First-principles data

RuYSi (P4/nmm) was studied in r2SCAN, where its total spin moment equals 0.00 μB/formula unit.
AlFe2RuC (P4/mmm) was studied in PBEsol+SOC (remark: another spin order may be lower), where its total spin moment equals 2.86 μB/formula unit.
Within r²SCAN+rVV10, Sr4Se3S (R-3m) is found to have a total spin moment of 0.00 μB/formula unit.
Within r2SCAN, PtCo3 (Pmmm) is found to have a total spin moment of 6.23 μB/formula unit.
Within PBEsol+SOC, Ni7Mn (Fm-3m) is found to have a total spin moment of 7.71 μB/formula unit.
Within WC, Ni5MnP (P4/mmm) is found to have a total spin moment of 4.20 μB/formula unit.
Al8Mn4Ca (I4/mmm) was studied in r2SCAN, where its total spin moment equals 0.00 μB/formula unit.
arsenic(V) oxide (I2_13) was studied in r²SCAN+U, where its total spin moment equals 0.00 μB/formula unit.
AgGaTe2 (I-42d) was studied in HSE06+D3, where its total spin moment equals 0.00 μB/formula unit.
Within r²SCANh, anatase titania is found to have a total spin moment of 0.00 μB/formula unit.
Pb2ZnWO6 (R3m) was studied in r2SCAN, where its total spin moment equals 0.00 μB/formula unit.
Within r2SCAN, TlCdAs (P3m1) is found to have a total spin moment of 0.00 μB/formula unit.
Within r2SCAN, ZnBeRb2P2 (Pmma) is found to have a total spin moment of 0.00 μB/formula unit.
C2SF6 (P2_1/m) was studied in r²SCAN+rVV10, where its total spin moment equals 0.00 μB/formula unit.
Within optB86b-vdW, Pt17BeO36 (P-3m1) is found to have a total spin moment of 0.00 μB/formula unit.
Within r2SCAN, Mn2MgSrO3Te (I4mm) is found to have a total spin moment of 0.00 μB/formula unit.
Within r2SCAN, NiNbB2 (Pnma) is found to have a total spin moment of 0.00 μB/formula unit.
Cd2CuCsSe3 (P4_2/mmc) was studied in HSE06, where its total spin moment equals 0.00 μB/formula unit.
CdCuCoF6 (P-31c) was studied in r2SCAN (remark: another spin order may be lower), where its total spin moment equals 4.00 μB/formula unit.
Al5NiMg (Pmma) was studied in r2SCAN, where its total spin moment equals 0.00 μB/formula unit.
PdCuBi2O6 (P2_1/c) was studied in r²SCAN+U, where its total spin moment equals 0.00 μB/formula unit.
Bi2Mn2Ba2O (P6_3/mmc) was studied in PBE (remark: not the ground state), where its total spin moment equals 9.64 μB/formula unit.
Within r²SCAN+rVV10, BiLuO3 (R3c) is found to have a total spin moment of 0.00 μB/formula unit.
Within r2SCAN, Mn4ThYGe4 (P4/mmm) is found to have a total spin moment of 0.00 μB/formula unit.
pyrochlore Mn2Lu2O7 was studied in r²SCAN+U, where its total spin moment equals 6.00 μB/formula unit.
Within r2SCAN, Os2Ba6ON6 (R-3) is found to have a total spin moment of 2.00 μB/formula unit.
Ca2Eu2Bi2O (I4/mmm) was studied in r²SCAN+rVV10, where its total spin moment equals 0.00 μB/formula unit.
Within SCAN, manganese tetraboride (Immm) (remark: other calculations of this phase find no net moment) is found to have a total spin moment of 0.63 μB/formula unit.
V3Sc2K3O12 (Ia-3d) was studied in r2SCAN, where its total spin moment equals 0.00 μB/formula unit.
Al2GeS (I-42d) was studied in HSE06, where its total spin moment equals 0.00 μB/formula unit.
Within r2SCAN, Sr2HfSnO6 (R-3) is found to have a total spin moment of 0.00 μB/formula unit.
Within r2SCAN, GaCuCs2P2 (P4_2/m) is found to have a total spin moment of 0.00 μB/formula unit.